Simulation summary

formula	symmetry	system	theory	remark	result
La₆RhIn₂	P6̄2m, No. 189	-	r2SCAN meta-GGA	-	net moment 0.0 μB per atom
VSn₂S₆	R3̄, No. 148	two-dimensional crystal, thickness 1 layer	DFT-LDA	-	density of states within about 0.2 eV of the Fermi level 0.336 states/eV per atom
NaBa₃TaS₆	R3̄c, No. 167	-	HSE06 hybrid DFT	-	calculated least direct gap 2.20 eV; calculated band gap with spin-orbit coupling 2.02 eV; calculated least direct gap with spin-orbit coupling 2.02 eV
La3CoGa3Sn2	P-62m	-	r2SCAN meta-GGA	-	energy of formation -0.6 eV per atom
SrAs₂	P2₁/m, No. 11	-	r2SCAN+rVV10	-	elastic constant (C46) 6.0 GPa
NaTbIn₂Cl₆	P2₁/c, No. 14	-	r2SCAN+rVV10	-	mean Bader basin volume (Na) 8.9 Å³; mean Bader basin volume (Tb) 15.3 Å³; mean Bader basin volume (In) 30.3 Å³; mean Bader basin volume (Cl) 32.4 Å³
CrMo₂SiN₂	P4mm, No. 99	-	HSE06 hybrid DFT	doubtful: it includes the strain energy of another functional's geometry	energy of formation 0.0 eV per atom
V₇Os	I4/mmm, No. 139	-	r2SCAN meta-GGA	-	energy of formation -0.2 eV per atom